DFT results

- Ca2AsAt (R-3m): HSE06 calculated direct gap Eg^dir 2.38 eV, calculated energy gap including spin-orbit interaction 2.08 eV, calculated minimum direct band gap with spin-orbit coupling 2.19 eV